Computed values

DFT (r2SCAN) predicts that Mn5Ge in Cmmm (no spin) has a calculated density of 8.75 g cm⁻³, a cohesion energy of 2.87 eV atom⁻¹ and a density of states at the Fermi level of 1.899 per eV per atom.

DFT (r2SCAN) predicts that Ti5RhPt2 in P-4m2 has a ρλ along the worst axis of 25.6 ×10⁻¹⁶ Ω m².

hybrid DFT (HSE06) gives Si on Mg's site in Cu2MgSiSe4 in Pmn21 a 0–0 transition energy for electron capture starting from charge state +1 of 1.48 eV, a lattice relaxation energy for electron capture by the +1 charge state of 0.44 eV, a mean phonon energy ħω for electron capture at q = +1 of 27 meV, a Huang–Rhys factor S (lower bound, electron capture, q = +1) of 16.1, a classical barrier for nonradiative electron capture in the +1 charge state of 0.61 eV and an emission peak energy for radiative electron capture in charge state +1 of 1.04 eV.

r2SCANh gives LaBi7In8O24 in P1 a theoretical band gap including spin-orbit coupling of 3.69 eV, a calculated density of 8.62 g cm⁻³ and an energy relative to competing phases of 44 meV per atom.

DFT (r2SCAN) gives Ge2Sn4Se5Te in P3m1 (-1.5% biaxial strain in the (11-20) plane) a min. optical phonon freq. at Γ (imag. as negative) of 23.57 cm^-1.

DFT (r2SCAN) predicts that Ba2Ag3ZnGa4 in P-4m2 has a L* of 85, an a* value of -4, a b* (CIELAB color) of 9 and a chroma C* of 10.

DFT (r2SCAN) predicts that Y3Pd3Ga in C2/m has an occupation n_4p per Ga atom of 2.3 and a centroid of the occupied Ga 4p PDOS (EF = 0) of -2.67 eV.

r2SCAN+U+rVV10 gives VNICl3 in P-1 (at 300 K) a median mean free path of heat carriers of 14 nm, a median vg (heat carriers) of 1.6 km s⁻¹ and a κ-weighted median phonon relaxation time of 8.1 ps.

DFT (r2SCAN) predicts that Ir3Cu in C2/m has a mean atomic volume of 14 A^3/atom.

hybrid DFT (HSE06) gives Ba2C2Br in C2/c (remark: doubtful: it includes the strain energy of another functional's geometry) a ΔHf of -0.8 eV atom⁻¹.

DFT (r2SCAN) predicts that the ZrMn4Al8(110) surface in I4/mmm (outermost layer a half layer of Mn, subsurface 2 Al) has a work function Φ of 4.1 eV.

DFT (r2SCAN) gives Ba2WO5 in Pnma a specific isochoric heat capacity cv at T = 298 K of 0.300 J/(g K).